Formula; Symmetry; Case; Method; Remark; Result
BaFe2O3(OH)2·9H2O; P-1, triclinic; -; r2SCAN+U+rVV10; -; bulk elastic modulus 28 GPa
AgAlGeSe4; I-4, tetragonal; -; r2SCAN+rVV10; without LO-TO splitting; ω_max(Γ) 365 cm⁻¹
SrAl4S7; Pmn21; -; r2SCAN; signs depend on the cell's orientation; "electro-optic coefficient r33 3.74 pm/V; electro-optic coefficient r23 1.92 pm/V; electro-optic coefficient r13 0.99 pm/V; electro-optic coefficient r51 0.37 pm/V; electro-optic coefficient r42 -0.34 pm/V"
amorphous Si55Al34Mg11 oxide; -; -; r2SCAN+rVV10; a learned potential made the glass; "volumetric mass density 2.558 g cm⁻³; modulus of elasticity in tension 85.537 GPa; average cation coordination 4.188; avg. bond length 1.731 Å; formation energy -3.029 eV atom⁻¹"
intermetallic ScNb2Mn3; P4/mmm, tetragonal; P = 2 GPa; r2SCAN-L; -; computed Eg 0.00 eV
CaNiO3 (calcium nickel oxide); I4/mcm, tetragonal; (100) surface, 5.0 Å thick; HSE06; doubtful; surface EA 5.52 eV
CaLaAsTe; R3m, rhombohedral; -; PET-OMAD-S (machine-learned potential); -; bulk elastic modulus 43 GPa
Sc4SnCSb; Cmcm, orthorhombic; -; r2SCAN; -; "nearest-neighbour Sc–C distance 2.23 Å; nearest-neighbour Sc–Sn distance 2.99 Å; nearest-neighbour Sc–Sb distance 3.00 Å"
Ca2RhNbO6 (calcium rhodium niobium oxide); P21/c, monoclinic; -; r2SCAN; -; "Rh 4d PDOS per atom integrated over occupied states 7.2; barycentre of the filled part of the Rh 4d band referenced to the valence band edge Ev -2.44 eV; Nb 4d PDOS per atom integrated over occupied states 2.6; barycentre of the filled part of the Nb 4d band referenced to the valence band edge Ev -5.03 eV; O 2p PDOS per atom integrated over occupied states 5.0; barycentre of the filled part of the O 2p band referenced to the valence band edge Ev -3.70 eV"
Au2Tl2I3Br5; P1, triclinic; (001) in-plane biaxial strain of -1.5%; DD-r2SCANH; -; computed Eg 1.21 eV
GdTaO4 (gadolinium tantalum oxide); P2/c, monoclinic; -; mTASK; -; highest spin magnetic moment among all atomic sites 6.773 μB
CaLiSb (calcium lithium antimonide); I4/mmm, tetragonal; -; PET-OMAD-S (machine-learned potential); -; ΔEf -0.82 eV atom⁻¹
MgPd7Sb2 (magnesium palladium antimonide); I4/mmm, tetragonal; -; r2SCAN; -; resistivity–mean free path product along the worst axis 17.9 ×10⁻¹⁶ Ω m²
RuTcO4; P-421m; -; SCAN; -; "largest site-resolved magnetic moment 1.47 μB; saturation magnetization 0.00 T"
La2SiO4Se; Pbcm, orthorhombic; -; r2SCAN; -; max. polar LO freq. 966 cm⁻¹
GdScS3 (gadolinium scandium sulfide); Pnma, orthorhombic; -; r2SCAN; -; "G 39 GPa; modulus of elasticity in tension 100 GPa"